At the PBE level, hexagonal GeSb₂Te₄ (R-3m) shows a unit cell volume (hexagonal axes) of 637.3 Å³ and a number of formula units Z of 3.
According to MACE-MPA-0 (machine-learned potential), Sr₂PdLiAs₂ (Pmma) has a unit cell volume (Z = 2) of 283.5 Å³ and a volume per atom of 23.63 Å³.